{"formula": "tetragonal CoRh₃Sn₈", "sg": "P422, no. 89", "xc": "MACE-MPA-0 (machine-learned potential)", "unit cell volume (Z = 1) [Å³]": 237.1, "volume per atom [Å³]": 19.75}
{"formula": "orthorhombic SrCuO₂", "sg": "Cmmm, no. 65", "xc": "HSE06 hybrid DFT", "unit cell volume (Z = 2) [Å³]": 105.6, "volume per atom [Å³]": 13.20}
{"formula": "hexagonal WRu₃", "sg": "P-6m2, no. 187", "xc": "r2SCAN meta-GGA", "volume of the unit cell (Z = 1) [Å³]": 56.52}
{"formula": "rhombohedral LiVSe₂", "sg": "R3m, no. 160", "xc": "PET-OMAD-S (machine-learned potential)", "cell volume V (hexagonal axes) [Å³]": 197.0, "number of atoms in the cell": 12, "volume per atom [Å³]": 16.42}